Computed values

1. AmP3O9 (space group C2221): r²SCAN shifted to the HSE06 gap long-wavelength index of refraction 1.60, electronic dielectric constant 2.56, n(589 nm) 1.61, static electronic birefringence 0.026, Δn at 589 nm 0.027, constringence 81